DFT results

According to PET-MAD-S 1.6 (machine-learned potential), Ti3Ga2N (P4132) has a unit cell volume of 320.1 Å³ and a number of formula units Z of 4.

According to r2SCAN meta-GGA, Y$_2$Ni$_2$Sn (#71) has a unit cell volume (Z = 2) of 198.4 Å³.

At the r2SCAN+rVV10 level, CuTeCl$_6$ (#5) shows a unit cell volume of 432.2 Å³ and a number of formula units Z of 2.

According to rev-vdW-DF2, NaSnF$_3$ (#161) has a unit cell volume (hexagonal axes) of 507.9 Å³ and a number of atoms in the cell of 30.

At the N12 level, WO3 (Cc) (remark: doubtful) shows a unit cell volume of 221.1 Å³ and a number of atoms in the cell of 16.

At the SCAN level, CrC$_2$ (#191) (remark: not the ground state) shows a unit cell volume of 23.99 Å³, a number of atoms in the cell of 3 and a volume per atom of 7.996 Å³.

At the r2SCAN+rVV10 level, La$_2$Te$_2$S (#36) shows a unit cell volume of 665.0 Å³ and a number of formula units Z of 4.

At the r2SCAN meta-GGA level, ZrRhSi (#62) shows a unit cell volume (Z = 4) of 192.0 Å³.

According to r2SCAN meta-GGA, LiBaPO$_4$ (#159) has a unit cell volume (Z = 2) of 197.1 Å³.

According to DFT (PBEsol), TaMoN$_2$ (#25) has a unit cell volume (Z = 1) of 41.04 Å³.

According to r2SCAN meta-GGA, Ag$_4$Al$_7$ (#12) has a unit cell volume of 359.2 Å³ and a number of atoms in the cell of 22.

At the r2SCAN+rVV10 level, Pt$_6$Zn$_8$Al (#148) shows a unit cell volume (hexagonal axes) of 712.5 Å³ and a number of formula units Z of 3.

At the r2SCAN meta-GGA level, SbNOF8 (P1) shows a unit cell volume (11 atoms) of 149.6 Å³ and a volume per atom of 13.60 Å³.

According to PET-OMat-S (machine-learned potential), Al3InN4 (Cm) has a unit cell volume of 190.1 Å³, a number of formula units Z of 2 and a volume per atom of 11.88 Å³.

According to MACE-MPA-0 (machine-learned potential), AlBN$_2$ (#8) has a unit cell volume of 143.3 Å³ and a number of atoms in the cell of 16.

At the r2SCAN meta-GGA level, Li$_2$HgPbTe$_4$ (#121) shows a unit cell volume of 540.3 Å³ and a number of atoms in the cell of 16.

According to SevenNet-l3i5 (machine-learned potential), LuAg$_7$O$_{12}$ (#204) has a unit cell volume of 501.0 Å³ and a number of formula units Z of 2.

According to DFT-LDA, Al$_2$NP (#187) has a unit cell volume of 63.16 Å³ and a number of atoms in the cell of 4.

At the PET-OMat-S (machine-learned potential) level, TaNbCo$_4$ (#216) shows a unit cell volume of 303.3 Å³, a number of formula units Z of 4 and a volume per atom of 12.64 Å³.

According to r2SCAN meta-GGA, Ga$_2$CrMoO$_6$ (#146) has a unit cell volume (hexagonal axes, Z = 3) of 306.0 Å³ and a volume per atom of 10.20 Å³.

According to DFT-LDA, TaCoSi (F-43m) has a unit cell volume of 169.7 Å³ and a number of formula units Z of 4.

At the r2SCAN meta-GGA level, GaIrO$_4$ (#109) shows a unit cell volume (Z = 4) of 247.4 Å³.

At the r2SCAN meta-GGA level, CuAu-ordered GaAlAs2 (P-4m2) shows a unit cell volume of 91.28 Å³, a number of atoms in the cell of 4 and a volume per atom of 22.82 Å³.

At the r2SCAN+rVV10 level, Y$_2$SiTe (#166) shows a unit cell volume (hexagonal axes, Z = 3) of 327.1 Å³ and a volume per atom of 27.26 Å³.